DFT results

| formula | space group | method | remark | result |
|---|---|---|---|---|
| SiS2 | P21/c | ensemble Monte Carlo (on r2SCAN's valleys corrected by HSE06) | - | fall of the electrons' velocity between the field of its maximum and twice that field 12 %; maximum drift velocity of electrons 1.00 10⁷ cm/s; field at which electrons reach 90% of their maximum velocity 110 kV/cm; electron mobility along the field by Monte Carlo 170 cm²/(V s); mean energy of electrons at 100 kV/cm 0.068 eV; mean velocity of electrons over their first 50 nm at 100 kV/cm 0.833 10⁷ cm/s |
| CoGa2Al6 | P-62m | r²SCAN | - | superconducting gap 0.52 meV; gap spread 120 %; London penetration depth 41 nm; coherence length 230 nm; Sommerfeld coefficient with phonon enhancement 9.8 mJ/(K² mol of formula units); states of both spins at Fermi level 0.26 per eV per atom |
| Ag2Zn4Ga | C2/m | r²SCAN | - | unscreened plasma energy of free electrons 6.95 eV; least unscreened plasma energy over polarisations 6.76 eV; lowest plasmon 11.55 eV; plasmonic quality −ε1/ε2 at 633 nm 0.56; sunlight absorbed by an opaque piece 27 %; daylight through a 10 nm film 14 % |
| cubic Y4Co7Si6 | Im-3m | r²SCAN | - | nearest neighbours (Co–Si) 2.36 Å; nearest neighbours (Y–Co) 2.83 Å |
| orthorhombic Sr2Cu3Si5 | Ibam | r²SCAN | - | plasma frequency 3.75 eV; rms Fermi velocity 6.63 ×10⁵ m/s; resistivity times mean free path 25.4 ×10⁻¹⁶ Ω m²; lowest plasma frequency 2.74 eV; highest plasma frequency 4.79 eV; resistivity times mean free path along best axis 16.1 ×10⁻¹⁶ Ω m² |
| monoclinic CeAsO3 | P2_1/c | HSE06 | - | computed least direct gap 3.84 eV |
| alpha-Al2O3 | R-3c | r²SCAN | - | electron mass (in the ab plane) 0.39 m_e; electron mass (along c) 0.42 m_e |
| orthorhombic BaAl2Si2 | Pnma | r2SCAN + spin-orbit coupling | The undoped crystal's own electrons and holes change the coefficient by 10 μV/K or more up to 10²⁰ per cm³ at 300 K, up to 10²⁰ at 600 K and up to 10²¹ at 900 K, and the second set's often at heavier doping and lower temperature too. Those values, of which some even have their sign reversed, hang on the overlap, and on giving electrons and holes the same relaxation time. r2SCAN can close a real gap. HSE06 gives these bands no gap | undoped Seebeck coefficient (300 K) 4 μV/K; undoped Seebeck coefficient (600 K) -9 μV/K; undoped Seebeck coefficient (900 K) -14 μV/K |